Simulation summary

When W₂Si₃As₃SeS₃ (space group P-6, #174) is calculated with r2SCAN+rVV10, the total spin moment is 0.00 μB per formula unit.
When CuLuCl₄ (space group I4₁/a, #88) is calculated with r2SCAN+rVV10, the total spin moment is 0.00 μB per formula unit.
When CrWSb₂ (space group P-6m2, #187) is calculated with PBEsol (remark: not the ground state), the total spin moment is 2.72 μB per formula unit.
We ran r2SCAN+rVV10 on CuCs₂HCl₆ (space group C2/m, #12) and found that its total spin moment is 0.00 μB per formula unit.
We ran r2SCAN+rVV10 on SnCa₂SiAs₄ (space group I-4, #82) and found that its total spin moment is 0.00 μB per formula unit.
When β-NbON is calculated with r2SCAN+D4, the total spin moment is 0.00 μB per formula unit.
When MoSn₂SiO₆ (space group R3, #146) is calculated with LDA (remark: another spin order may be lower), the total spin moment is 2.00 μB per formula unit.
We ran revTPSS on TcV (space group Pm-3m, #221) and found that its total spin moment is 0.00 μB per formula unit.
When Y2Sc2CBi2 (space group I4/mmm) is calculated with r2SCAN, the total spin moment is 1.49 μB per formula unit.
When BaNi2Cu3 (space group P6/mmm) is calculated with r2SCAN, the total spin moment is 0.00 μB per formula unit.
We ran HSE06 on Au₂Fe₃ (space group P4/mmm, #123) (remark: another spin order may be lower) and found that its total spin moment is 9.81 μB per formula unit.
When AuCs₃O (space group P6₃/mmc, #194) is calculated with r2SCAN+rVV10, the total spin moment is 0.00 μB per formula unit.
We ran PBEsol on SmTlTe2 (space group R-3m) (remark: other calculations of this phase find no net moment) and found that its total spin moment is 5.20 μB per formula unit.
We ran r2SCAN+rVV10 on lithium-intercalated graphite (LiC₆) and found that its total spin moment is 0.00 μB per formula unit.
When MnSrO₂ (space group Pca2₁, #29) is calculated with r2SCAN, the total spin moment is 0.00 μB per formula unit.
When PbTa2O6 (space group P4/m) is calculated with HSE06, the total spin moment is 0.00 μB per formula unit.
We ran PBE+U on Be₂EuSi₂O₇ (space group Pmn2₁, #31) (remark: another spin order may be lower) and found that its total spin moment is 7.00 μB per formula unit.
When EuLi₂GeS₄ (space group I-42m, #121) is calculated with PBE, the total spin moment is 6.99 μB per formula unit.
When RbAlF4 (space group Cmcm) is calculated with r2SCAN+rVV10, the total spin moment is 0.00 μB per formula unit.
When NbThAlO₆ (space group Cm, #8) is calculated with HSE06, the total spin moment is 0.00 μB per formula unit.
We ran r2SCAN on SbOF (space group Pna2₁, #33) and found that its total spin moment is 0.00 μB per formula unit.
When Ir₂CaBaO₈ (space group C2, #5) is calculated with SOGGA (remark: another spin order may be lower), the total spin moment is 2.00 μB per formula unit.
We ran r2SCAN on perovskite RhCaO₃ and found that its total spin moment is 1.0 μB per formula unit.
We ran PBEsol+SOC on Sr2FeTaO6 (space group Fm-3m) (remark: not the ground state) and found that its total spin moment is 4.83 μB per formula unit.
We ran r2SCAN on NaLaBiScO6 (space group Pc) and found that its total spin moment is 0.00 μB per formula unit.
When CoFeCs₆O₅ (space group Cm, #8) is calculated with r2SCAN (remark: another spin order may be lower), the total spin moment is 1.00 μB per formula unit.
When Rh₈Ni₁₂Nb₃B₆ (space group Fm-3m, #225) is calculated with r2SCAN (remark: the magnetic order is undecided), the total spin moment is 3.59 μB per formula unit.
We ran r2SCAN on ZrSc₄N₂ (space group P6₃/mmc, #194) (remark: the magnetic order is undecided) and found that its total spin moment is 0.8 μB per formula unit.
When Ag₂TeO₂ (space group P321, #150) is calculated with r2SCAN+rVV10, the total spin moment is 0.00 μB per formula unit.
We ran r2SCAN+rVV10 on Am₂SrSe₄ (space group I-42d, #122) and found that its total spin moment is 12.00 μB per formula unit.
When W₃Ti₂N₅ (space group Cm, #8) is calculated with r2SCAN, the total spin moment is 0.00 μB per formula unit.
We ran r2SCANh on Na2HgSiSe4 (space group I-4) and found that its total spin moment is 0.00 μB per formula unit.